YbRhIn5 (space group P4/mmm) by DFT (r2SCAN) → energy above the convex hull 0.0 meV atom⁻¹, energy of cohesion 3.30 eV per atom, N(E_F) 0.37 per eV per atom, band-structure Sommerfeld coefficient γ_band 6.16 mJ/(mol K²), mass per unit volume 8.87 g cm⁻³, formation energy with SOC -0.521 eV per atom
PdRh2Te2 (space group Ibam) by DFT (r2SCAN) → energy above the convex hull 45 meV atom⁻¹, energy of cohesion 4.21 eV per atom, N(E_F) 0.29 per eV per atom, band-structure Sommerfeld coefficient γ_band 3.45 mJ/(mol K²), mass per unit volume 10.08 g cm⁻³, formation energy with SOC -0.291 eV per atom
Cu5 Sn1 U1 (space group No. 194) by DFT (r2SCAN) → energy above the convex hull 0.0 meV atom⁻¹, energy of cohesion 4.13 eV per atom, N(E_F) 0.47 per eV per atom, band-structure Sommerfeld coefficient γ_band 7.77 mJ/(mol K²), mass per unit volume 10.35 g cm⁻³, formation energy with SOC -0.097 eV per atom
LaPt4In6 (space group I-42m) by DFT (r2SCAN) → energy above the convex hull 9 meV atom⁻¹, energy of cohesion 4.48 eV per atom, N(E_F) 0.18 per eV per atom, band-structure Sommerfeld coefficient γ_band 4.6 mJ/(mol K²), mass per unit volume 10.8 g cm⁻³, formation energy with SOC -0.729 eV per atom
Ir2 Nb5 V1 (space group No. 115) by DFT (r2SCAN) → energy above the convex hull 33 meV atom⁻¹, energy of cohesion 6.85 eV per atom, N(E_F) 0.56 per eV per atom, band-structure Sommerfeld coefficient γ_band 10.48 mJ/(mol K²), mass per unit volume 11.32 g cm⁻³, formation energy with SOC -0.478 eV per atom
Fe8Co2Si (space group C2/m) by DFT (r2SCAN) → energy above the convex hull 53 meV atom⁻¹, energy of cohesion 4.80 eV per atom, N(E_F) 0.46 per eV per atom, band-structure Sommerfeld coefficient γ_band 12.0 mJ/(mol K²), mass per unit volume 7.80 g cm⁻³
Mg2 Sn3 Y1 (space group No. 65) by DFT (r2SCAN) → energy above the convex hull 84 meV atom⁻¹, energy of cohesion 3.25 eV per atom, N(E_F) 0.39 per eV per atom, band-structure Sommerfeld coefficient γ_band 5.58 mJ/(mol K²), mass per unit volume 5.64 g cm⁻³, formation energy with SOC -0.366 eV per atom
Ca2 Sn1 (space group No. 194) by DFT (r2SCAN) → energy above the convex hull 18 meV atom⁻¹, energy of cohesion 3.22 eV per atom, N(E_F) 0.09 per eV per atom, band-structure Sommerfeld coefficient γ_band 0.63 mJ/(mol K²), mass per unit volume 3.67 g cm⁻³, formation energy with SOC -0.749 eV per atom [observed: Ca2 Sn1 (Pnma): density 3.47 g/cm³ (single crystal, 273 K)]
Ca2 Ir3 Sn1 (space group No. 166) by DFT (r2SCAN) → energy above the convex hull 75 meV atom⁻¹, energy of cohesion 5.32 eV per atom, N(E_F) 0.70 per eV per atom, band-structure Sommerfeld coefficient γ_band 9.84 mJ/(mol K²), mass per unit volume 11.21 g cm⁻³, formation energy with SOC -0.513 eV per atom
Cr1 Si6 Ti2 (space group No. 21) by DFT (r2SCAN) → energy above the convex hull 62 meV atom⁻¹, energy of cohesion 4.93 eV per atom, N(E_F) 0.33 per eV per atom, band-structure Sommerfeld coefficient γ_band 7.02 mJ/(mol K²), mass per unit volume 4.43 g cm⁻³
Ag3 F8 K2 (space group No. 123) by DFT (r2SCAN) → energy above the convex hull 25 meV atom⁻¹, energy of cohesion 3.19 eV per atom, N(E_F) 0.25 per eV per atom, band-structure Sommerfeld coefficient γ_band 7.7 mJ/(mol K²), mass per unit volume 4.42 g cm⁻³
B1 Ru6 Ta2 (space group No. 225) by DFT (r2SCAN) → energy above the convex hull 13 meV atom⁻¹, energy of cohesion 7.02 eV per atom, N(E_F) 0.63 per eV per atom, band-structure Sommerfeld coefficient γ_band 13.32 mJ/(mol K²), mass per unit volume 13.2 g cm⁻³, formation energy with SOC -0.371 eV per atom
In1 Se6 Ta3 (space group No. 193) by r2SCAN+rVV10 → energy above the convex hull 4 meV atom⁻¹, energy of cohesion 5.25 eV per atom, N(E_F) 0.49 per eV per atom, band-structure Sommerfeld coefficient γ_band 11.6 mJ/(mol K²), mass per unit volume 7.56 g cm⁻³, formation energy with SOC -0.855 eV per atom
Ce1 Pd2 Zn3 (space group No. 191) by DFT (r2SCAN) → energy above the convex hull 0.0 meV atom⁻¹, energy of cohesion 3.38 eV per atom, N(E_F) 0.70 per eV per atom, band-structure Sommerfeld coefficient γ_band 9.96 mJ/(mol K²), mass per unit volume 8.58 g cm⁻³
Co1 Mo2 P4 Ti1 (space group No. 164) by DFT (r2SCAN) → energy above the convex hull 41 meV atom⁻¹, energy of cohesion 5.07 eV per atom, N(E_F) 0.56 per eV per atom, band-structure Sommerfeld coefficient γ_band 10.56 mJ/(mol K²), mass per unit volume 6.29 g cm⁻³
Y6CuTe5 (space group C2/m) by r2SCAN+rVV10 → energy above the convex hull 0.0 meV atom⁻¹, energy of cohesion 4.94 eV per atom, N(E_F) 0.29 per eV per atom, band-structure Sommerfeld coefficient γ_band 8.2 mJ/(mol K²), mass per unit volume 6.01 g cm⁻³, formation energy with SOC -1.375 eV per atom
Ni1 P2 Ti1 (space group No. 129) by DFT (r2SCAN) → energy above the convex hull 74 meV atom⁻¹, energy of cohesion 4.87 eV per atom, N(E_F) 0.25 per eV per atom, band-structure Sommerfeld coefficient γ_band 2.36 mJ/(mol K²), mass per unit volume 5.39 g cm⁻³
Cs1 Sb1 Te3 Zn1 (space group No. 63) by r2SCAN+rVV10 → energy above the convex hull 0.0 meV atom⁻¹, energy of cohesion 2.75 eV per atom, N(E_F) 0.03 per eV per atom, band-structure Sommerfeld coefficient γ_band 0.48 mJ/(mol K²), mass per unit volume 5.53 g cm⁻³, formation energy with SOC -0.614 eV per atom
Na3Ce2VSe6 (space group C2/m) by r2SCAN+rVV10 → energy above the convex hull 34 meV atom⁻¹, energy of cohesion 4.42 eV per atom, N(E_F) 1.07 per eV per atom, band-structure Sommerfeld coefficient γ_band 30.4 mJ/(mol K²), mass per unit volume 4.87 g cm⁻³
Ga3 La1 Mg4 (space group No. 123) by DFT (r2SCAN) → energy above the convex hull 0.0 meV atom⁻¹, energy of cohesion 2.80 eV per atom, N(E_F) 0.33 per eV per atom, band-structure Sommerfeld coefficient γ_band 6.24 mJ/(mol K²), mass per unit volume 4.10 g cm⁻³
Ba4SrBi3O12 (space group C2/m) by DFT (r2SCAN) → energy above the convex hull 0.0 meV atom⁻¹, energy of cohesion 4.69 eV per atom, N(E_F) 0.06 per eV per atom, band-structure Sommerfeld coefficient γ_band 2.8 mJ/(mol K²), mass per unit volume 7.32 g cm⁻³, formation energy with SOC -2.081 eV per atom
Ca1 Y2 Zn2 (space group No. 127) by DFT (r2SCAN) → energy above the convex hull 79 meV atom⁻¹, energy of cohesion 2.88 eV per atom, N(E_F) 0.84 per eV per atom, band-structure Sommerfeld coefficient γ_band 9.95 mJ/(mol K²), mass per unit volume 4.45 g cm⁻³
Na2Pd3Pb2 (space group R-3m) by DFT (r2SCAN) → energy above the convex hull 21 meV atom⁻¹, energy of cohesion 3.17 eV per atom, N(E_F) 0.34 per eV per atom, band-structure Sommerfeld coefficient γ_band 5.67 mJ/(mol K²), mass per unit volume 9.03 g cm⁻³, formation energy with SOC -0.291 eV per atom
Fe1 Ni4 Zn3 (space group No. 123) by DFT (r2SCAN) → energy above the convex hull 18 meV atom⁻¹, energy of cohesion 3.66 eV per atom, N(E_F) 0.43 per eV per atom, band-structure Sommerfeld coefficient γ_band 8.16 mJ/(mol K²), mass per unit volume 8.75 g cm⁻³
Fe1 Si1 (space group No. 12) by DFT (r2SCAN) → energy above the convex hull 89 meV atom⁻¹, energy of cohesion 4.85 eV per atom, N(E_F) 0.33 per eV per atom, band-structure Sommerfeld coefficient γ_band 1.58 mJ/(mol K²), mass per unit volume 6.31 g cm⁻³ [observed: Fe1 Si1 (P213): density 6.1 g/cm³ (300 K); Fe1 Si1 (cubic, P213): Sommerfeld coefficient 5.1 mJ/(mol K²) (linear term below 0.1 K, from defect-induced carriers)]
Mg3Rh2Zn4 (space group C2/m) by DFT (r2SCAN) → energy above the convex hull 63 meV atom⁻¹, energy of cohesion 2.79 eV per atom, N(E_F) 0.33 per eV per atom, band-structure Sommerfeld coefficient γ_band 7.11 mJ/(mol K²), mass per unit volume 6.71 g cm⁻³
C2 Si1 Sn1 Zr4 (space group No. 187) by DFT (r2SCAN) → energy above the convex hull 101 meV atom⁻¹, energy of cohesion 6.60 eV per atom, N(E_F) 0.31 per eV per atom, band-structure Sommerfeld coefficient γ_band 5.92 mJ/(mol K²), mass per unit volume 6.49 g cm⁻³, formation energy with SOC -0.858 eV per atom
Al2 Fe1 Ti1 (space group No. 123) by DFT (r2SCAN) → energy above the convex hull 68 meV atom⁻¹, energy of cohesion 4.45 eV per atom, N(E_F) 0.67 per eV per atom, band-structure Sommerfeld coefficient γ_band 6.32 mJ/(mol K²), mass per unit volume 4.54 g cm⁻³
Zr6Ni20P13 (space group P-6) by DFT (r2SCAN) → energy above the convex hull 0.0 meV atom⁻¹, energy of cohesion 5.33 eV per atom, N(E_F) 0.46 per eV per atom, band-structure Sommerfeld coefficient γ_band 42.5 mJ/(mol K²), mass per unit volume 7.31 g cm⁻³
La2RhS (space group Cmcm) by r2SCAN+rVV10 → energy above the convex hull 64 meV atom⁻¹, energy of cohesion 5.90 eV per atom, N(E_F) 0.59 per eV per atom, band-structure Sommerfeld coefficient γ_band 5.56 mJ/(mol K²), mass per unit volume 6.95 g cm⁻³
Mg5 Ni4 Sc9 (space group No. 123) by DFT (r2SCAN) → energy above the convex hull 0.0 meV atom⁻¹, energy of cohesion 3.78 eV per atom, N(E_F) 0.76 per eV per atom, band-structure Sommerfeld coefficient γ_band 32.4 mJ/(mol K²), mass per unit volume 3.49 g cm⁻³
Ni1 Pd1 Pt2 (space group No. 160) by DFT (r2SCAN) → energy above the convex hull 9 meV atom⁻¹, energy of cohesion 5.14 eV per atom, N(E_F) 0.59 per eV per atom, band-structure Sommerfeld coefficient γ_band 5.52 mJ/(mol K²), mass per unit volume 16.09 g cm⁻³, formation energy with SOC -0.103 eV per atom